First-principles data

We ran r2SCAN meta-GGA on γ-ZrH [P42/mmc] and found that its total magnetic moment per formula unit is 0.00 Bohr magnetons.
When CsAgCl3 [I4/mmm] is calculated with r2SCAN+rVV10, the total magnetic moment per formula unit is 0.00 Bohr magnetons.
When monoclinic rubidium iron oxide (Rb3Fe2O6) [Pm] is calculated with r2SCAN+U, the total magnetic moment per formula unit is 1.00 Bohr magnetons.
We ran DFT (PBE) on tetragonal ScGeTe [P4/nmm] and found that its total magnetic moment per formula unit is 0.00 Bohr magnetons.
When La2RuIrB2 [P21] is calculated with DFT (PBEsol), the total magnetic moment per formula unit is 0.00 Bohr magnetons.
When tetragonal KTiF2Cl2 [P4/mmm] is calculated with mBEEF (remark: another spin order may be lower), the total magnetic moment per formula unit is 1.00 Bohr magnetons.
We ran r2SCAN+U on triclinic chromium rhenium fluoride (CrReF6) [P-1] and found that its total magnetic moment per formula unit is 1.00 Bohr magnetons.
When hexagonal lanthanum hafnium antimonide (La3HfSb5) [P63/mcm] is calculated with r2SCAN+rVV10, the total magnetic moment per formula unit is 0.00 Bohr magnetons.
When monoclinic Ir-Co compound IrCo6 [C2/m] is calculated with DFT (PBE), the total magnetic moment per formula unit is 9.89 Bohr magnetons.
We ran r2SCAN meta-GGA on Sr2MgSbO5F [Pc] and found that its total magnetic moment per formula unit is 0.00 Bohr magnetons.
When tetragonal sodium lithium aluminum fluoride (Na2LiAlF6) [I41/acd] is calculated with r2SCAN+rVV10, the total magnetic moment per formula unit is 0.00 Bohr magnetons.
When cubic sodium chromium oxide (Na2CrO4) [Fd-3m] is calculated with DFT (PBE), the total magnetic moment per formula unit is 0.00 Bohr magnetons.
We ran r2SCAN meta-GGA on monoclinic iron vanadium selenide (FeV2Se4) [C2/m] and found that its total magnetic moment per formula unit is 0.00 Bohr magnetons.
We ran r2SCAN meta-GGA on triclinic Mo-Ir-Co compound MoIr3Co2 [P-1] (remark: another spin order may be lower) and found that its total magnetic moment per formula unit is 3.24 Bohr magnetons.
We ran HSE06 hybrid DFT on orthorhombic Ag3PTe4 [Pmn21] and found that its total magnetic moment per formula unit is 0.00 Bohr magnetons.
When rhombohedral W2O3(BO3)2 [R32] is calculated with r2SCAN+D4, the total magnetic moment per formula unit is 0.00 Bohr magnetons.
We ran DD-RSH-CAM on CdCr2SnO6 [R3] (remark: other calculations of this phase find no net moment) and found that its total magnetic moment per formula unit is 6.0 Bohr magnetons.
When cubic Ca3YSbTe3 [Pm-3m] is calculated with HSE06 hybrid DFT, the total magnetic moment per formula unit is 0.00 Bohr magnetons.
When tetragonal scandium vanadium germanide (ScV2Ge) [P4/mmm] is calculated with r2SCAN meta-GGA, the total magnetic moment per formula unit is 0.00 Bohr magnetons.
We ran r2SCAN+U on CoSc2RuO6 [R3] and found that its total magnetic moment per formula unit is 0.00 Bohr magnetons.
When Y4MgO4Se3 [R-3m] is calculated with r2SCAN meta-GGA, the total magnetic moment per formula unit is 0.00 Bohr magnetons.
We ran DFT (PBEsol) on tetragonal Fe2SeO6 [P42/mnm] (remark: not the ground state) and found that its total magnetic moment per formula unit is 3.15 Bohr magnetons.
When cubic K3BaTa2W2O12 [Pn-3m] is calculated with r2SCAN meta-GGA, the total magnetic moment per formula unit is 0.35 Bohr magnetons.
When tetragonal rubidium calcium hydride (Rb2CaH4) [I4/mmm] is calculated with r2SCAN+rVV10, the total magnetic moment per formula unit is 0.00 Bohr magnetons.
We ran r2SCAN meta-GGA on orthorhombic samarium gold arsenide (SmAuAs2) [Pnma] (remark: 4f moments left out) and found that its total magnetic moment per formula unit is 0.00 Bohr magnetons.
We ran r2SCAN+rVV10 on triclinic In2SbTe5 [P1] (remark: the magnetic order is undecided) and found that its total magnetic moment per formula unit is 0.13 Bohr magnetons.
When orthorhombic rubidium silver hafnium selenide (Rb2Ag2HfSe4) [C222] is calculated with r2SCAN+rVV10, the total magnetic moment per formula unit is 0.00 Bohr magnetons.
We ran vdW-DF2 on trigonal W2VS5Te [P3m1] (remark: another spin order may be lower) and found that its total magnetic moment per formula unit is 0.79 Bohr magnetons.
When Cu11Mg4O15 [Pm] is calculated with r2SCAN meta-GGA, the total magnetic moment per formula unit is 0.00 Bohr magnetons.
We ran DFT (PBE) on LuFePt [Imma] (remark: another spin order may be lower) and found that its total magnetic moment per formula unit is 2.33 Bohr magnetons.
We ran r2SCAN meta-GGA on Ba2Cu4ThO8 [Cmmm] and found that its total magnetic moment per formula unit is 0.00 Bohr magnetons.
We ran r2SCAN+U on double perovskite Sr2CoNbO6 [Fm-3m] and found that its total magnetic moment per formula unit is 0.00 Bohr magnetons.